First-principles data

| crystal | space group | case | functional | remark | result |
|---|---|---|---|---|---|
| Te3S5 | P-1 | - | r²SCAN+rVV10 | - | net magnetization 0.0 Bohr magnetons per atom |
| Ra2SrRuO6 | No. 225 | - | r2SCAN | - | atomic volume 16 Å³ per atom |
| ordered AlSb0.75As0.25 | No. 215 | - | r²SCAN with spin–orbit coupling | The undoped crystal's own electrons and holes change the coefficient by 10 μV/K or more up to 10¹⁸ per cm³ at 900 K, and the second set's often at heavier doping and lower temperature too. Those values hang on the gap, and on giving electrons and holes the same relaxation time. r2SCAN usually makes a gap too narrow. HSE06 gives these bands a gap of 1.23 eV | intrinsic carrier concentration n_i at T = 600 K 1.3e+15 per cm³; intrinsic carrier concentration n_i at T = 900 K 7.3e+16 per cm³ |
| In4Sn3 | No. 166 | - | r2SCAN | - | atomic volume 29 Å³ per atom |
| ScMnRh2 | No. 123 | - | r2SCAN | - | electronic DOS at the Fermi energy 0.36 per eV per atom |
| I4/mmm CaO2(001) on P212121 Ag2GeO3(001) | - | - | r²SCAN+rVV10 with HSE06 band edges | - | valence band lineup (CaO2 measured from Ag2GeO3) -0.725 eV; conduction band lineup (CaO2 measured from Ag2GeO3) 3.15 eV |
| NbWO5 | Amm2 | - | r2SCAN | - | electronic density of states near the Fermi level (within about 0.2 eV) 0.516 states/eV per atom |
| hexagonal BiPO4 | No. 152 | n-type carriers | HSE06 with spin–orbit coupling | - | peak thermoelectric power factor per relaxation time at 300 K 9.2 ×10¹⁰ W/(m K² s); peak thermoelectric power factor per relaxation time at 600 K 14 ×10¹⁰ W/(m K² s); peak thermoelectric power factor per relaxation time at 900 K 17 ×10¹⁰ W/(m K² s) |
| BiInS | No. 12 | for T = 600 K | r²SCAN+rVV10 | - | κ_L along a 0.66 W/(m K); lattice contribution to the b-axis thermal conductivity 2.8 W/(m K); κ_L,c 0.94 W/(m K) |
| Sc3Pt4Al7 | No. 12 | - | r2SCAN | - | L* (CIELAB colour) 80; a* coordinate in CIELAB color space 3; CIELAB yellow-blue coordinate b* 8; C*_ab 8 |
| Y3In5 | No. 65 | - | r2SCAN | - | C_abs/V of a small sphere in water (400–700 nm) 15 μm²/μm³; C_abs/V of a small sphere in water (700–1350 nm) 4.4 μm²/μm³ |
| Ba5SrLa2In8 | I4/mmm | - | PBEsol | - | electronic density of states near the Fermi level (within about 0.4 eV) 0.733 states/eV per atom |